{"formula": "Ag3HBr4", "sg": "P2_1", "xc": "r2SCAN+rVV10", "formation energy [eV per atom]": -0.34}
{"formula": "Au3TeSe3Br", "sg": "R3m", "xc": "PBEsol", "remark": "doubtful: it relaxed to a cell whose proportions differ from the given one's by over 8%", "mean electron effective mass [electron masses]": 0.56}
{"formula": "CrRh2Te4", "sg": "C2/m", "case": "(100)-plane biaxial strain: -3%, cell clamped out of plane", "xc": "PBEsol", "density of states within about 0.2 eV of the Fermi level [states/eV per atom]": 0.650, "spin polarisation near the Fermi level [%]": 5.51, "largest spin moment on one atom [μB]": 2.191, "energy relative to the unstrained cell [meV/atom]": 20.76, "mean in-plane stress, positive in tension [GPa]": -5.375}
{"formula": "Pd6MnNiS8", "sg": "P2/m", "xc": "BEEF-vdW", "density of states within about 0.4 eV of the Fermi level [states/eV per atom]": 0.295, "spin polarisation near the Fermi level [%]": -20.39, "largest spin moment on one atom [μB]": 3.725}